Computed values

| crystal | space group | system | method | result |
|---|---|---|---|---|
| Ba6Bi3O | No. 36 | wavelength: 633, thickness: 10 | DFT-PBEsol | minimum ħω_p over polarizations 0.84 eV; middle principal plasma frequency normalised by the highest 0.62; 633 nm reflectivity 38 %; plasmonic figure of merit −ε′/ε″ at 633 nm 0.00; CIE L* 68; a* 0.00 |
| Li12Mg4Pd5Ge5Te3 | No. 160 | - | r²SCAN+rVV10 | minimum ħω_p over polarizations 0.26 eV; middle principal plasma frequency normalised by the highest 1; flat-surface absorptance averaged over the solar spectrum 48 %; light transmittance τv of a layer of thickness 10 nm under daylight illumination 84 %; plasmonic figure of merit −ε′/ε″ at 633 nm 0.00; 633 nm reflectivity 20 % |